Simulation summary

HfGeO4 (space group I41/a), self-trapped electron; DFT-r2SCAN; trapping energy: 0.56 eV; trap level below the conduction band edge: 2.04 eV; strain energy of the distorted lattice: 1.48 eV; hopping energy barrier E$_{hop}$: 0.48 eV
tetragonal HgBeS$_{2}$ (space group I$\bar{4}$2d), hole trapped by its own lattice distortion; DFT-r2SCAN (remark: no self-trapped carrier was found); trapping energy: 0.00 eV